Formula  Space group  Functional  Result  experiment
Ga4TiO8  C2/m  r²SCAN  shear modulus 79.1 GPa; Young modulus 206 GPa; Poisson's ratio (μ) 0.30; mass per unit volume 5.21 g/cc; incompressibility K 163 GPa; universal anisotropy index A^U 0.72  -
trigonal Nb₃Mn₈Ir  P3m1  r²SCAN  shear modulus 90.1 GPa; Young modulus 212 GPa; Poisson's ratio (μ) 0.18; mass per unit volume 8.82 g/cc; incompressibility K 108 GPa; universal anisotropy index A^U 0.08  -
orthorhombic DyCoSi₂  Cmcm  r²SCAN  shear modulus 66.3 GPa; Young modulus 171 GPa; Poisson's ratio (μ) 0.29; mass per unit volume 7.21 g/cc; incompressibility K 134 GPa; universal anisotropy index A^U 0.19  -
Ti7Al  P-6m2  r²SCAN  shear modulus 55 GPa; Young modulus 142 GPa  -
orthorhombic ScMoFe  Imma  r²SCAN  shear modulus 54.8 GPa; Young modulus 144 GPa; Poisson's ratio (μ) 0.31; mass per unit volume 6.62 g/cc; incompressibility K 127 GPa; universal anisotropy index A^U 0.23  -
tetragonal SrLa₂Mn₆Ge₆  I4/mmm  r²SCAN  shear modulus 53 GPa; Young modulus 127 GPa  -
paramelaconite (Cu₄O₃)  -  r2SCAN+U  shear modulus 21 GPa; Young modulus 61 GPa  -
orthorhombic Na₂UO₄ (sodium monouranate)  Pbam  r²SCAN  shear modulus 36.9 GPa; Young modulus 93.2 GPa; Poisson's ratio (μ) 0.26; mass per unit volume 5.97 g/cc; incompressibility K 56.2 GPa; universal anisotropy index A^U 2.0  Na2UO4 (orthorhombic, Fmmm): density 5.51 g/cm³
Mg3BN3  P4/mmm  r²SCAN  shear modulus 59.8 GPa; Young modulus 154 GPa; Poisson's ratio (μ) 0.29; mass per unit volume 2.80 g/cc; incompressibility K 124 GPa; universal anisotropy index A^U 2.5  Mg3BN3 (tetragonal, high-pressure phase): density 2.75 g/cm³
rhombohedral Hf₂Cr₃Al  R-3m  r²SCAN  shear modulus 66.2 GPa; Young modulus 160 GPa; Poisson's ratio (μ) 0.21; mass per unit volume 8.90 g/cc; incompressibility K 91.4 GPa; universal anisotropy index A^U 0.27  -
monoclinic RbVP₂O₇ (rubidium vanadium(III) pyrophosphate)  P2₁/c  r2SCAN+U  shear modulus 42.4 GPa; Young modulus 103 GPa; Poisson's ratio (μ) 0.22; mass per unit volume 3.42 g/cc; incompressibility K 59.8 GPa; universal anisotropy index A^U 0.60  -
tetragonal YRh₂Zn  P4/mmm  r²SCAN  shear modulus 55.6 GPa; Young modulus 148 GPa; Poisson's ratio (μ) 0.33; mass per unit volume 9.19 g/cc; incompressibility K 142 GPa; universal anisotropy index A^U 0.64  -